Simulation summary

Calculations on Co3Ge5Sc2 (Cmc2_1) with linear response in r²SCAN yield an electron-phonon mass enhancement parameter λ at the r2SCAN level of 0.43.